DFT results

Formula  Functional  Surface ionisation energy by G0W0 at the most stable face [eV]  Surface electron affinity by G0W0 at the most stable face [eV]
(111)-oriented monoclinic BiScO₃ surface  band alignment in G0W0 (on r²SCAN's bands)  6.42  2.24